* 18H-SiC (P3m1): r2SCAN shifted to the HSE06 gap zero-frequency electronic refractive index 2.50, high-frequency dielectric constant 6.25, n(589 nm) 2.57, optical birefringence (λ → ∞) 0.040, birefringence at 589 nm 0.048, constringence 31 [lab value: SiC (moissanite, P63mc): refractive index = 2.67; SiC (α (4H or 6H)): size of the birefringence = 0.043 (single crystal, at 589 nm); SiC (α): electronic permittivity = 6.7 (from n squared)]
* BeRaH<sub>4</sub> (Ama2): DFT-r2SCAN volume 14.5 Å^3/atom
* Ni<sub>3</sub>W (P6<sub>3</sub>/mmc), +3.6% biaxial strain in the (11-20) plane: DFT-r2SCAN lattice parameter a 5.145 Å, unit-cell parameter c 4.393 Å, D<sub>calc</sub> 12.25 g/cm³, mean distance to the closest neighbouring atom 2.455 Å, shortest bond length from Ni to its first coordination sphere 2.454 Å, longest Ni–X distance (X = first-shell neighbor) 2.658 Å
* Bi<sub>3</sub>Pd<sub>2</sub>Ca<sub>3</sub> (Cmcm): r2SCAN+rVV10 reflectance at 450 nm 46 %, reflectance at 550 nm 44 %, reflectance at 633 nm 45 %, reflectance at 650 nm 45 %
* F-43m GaAs(110) on I-42d CuInSe2(110): r2SCAN+rVV10 ideal work of adhesion 1.33 J/m^2, shortest cross-interface distance d<sub>min</sub> 2.35 Å, dipole at the interface -0.08 eV
* C10H4AgN2S8 (Pnnm): r2SCAN+rVV10 volume 14.5 Å^3/atom
* Hg<sub>3</sub>SSe<sub>2</sub> (P3m1), on the lattice of Cd3SSe2: DFT-PBEsol theoretical bandgap energy 0.00 eV
* Mo<sub>3</sub>Nb<sub>5</sub> (P4/mmm): DFT-HSE06 lowest ω<sub>opt</sub>(Γ) (< 0 if imaginary) 44.58 cm-1
* Sn<sub>2</sub>CsBr<sub>5</sub> (I4/mcm), -1.5% uniaxial strain along [110]: DFT-PBEsol (remark: doubtful) hole conductivity effective mass (directional harmonic mean) 1.574 m0
* AgAl3As2Te2 (P-4m2), Ni on Al's site, site 1d at 0 0 0.5: r2SCAN+rVV10 with HSE06 band edges (remark: further charges may be stable) zero-phonon line (ZPL) for hole capture at q = -2 1.15 eV, d<sub>FC</sub> (hole capture, initial charge state -2) 0.16 eV, average phonon energy for hole capture in charge state -2 25 meV, HR factor S, lower limit (h⁺ capture, charge state -2) 6.6, classical barrier height E<sub>b</sub> for nonradiative h⁺ capture at q = -2 1.52 eV, PL band maximum ħω_max for radiative capture of a VBM hole in charge state -2 0.99 eV
* Cu2AlBSe4 (I-4): DFT-PBEsol (remark: without LO-TO splitting) maximum zone-center phonon frequency (no LO-TO splitting) 548 cm-1
* AlGa<sub>5</sub>In<sub>2</sub>As<sub>8</sub> (P3m1): DFT-r2SCAN volume 24.2 Å^3/atom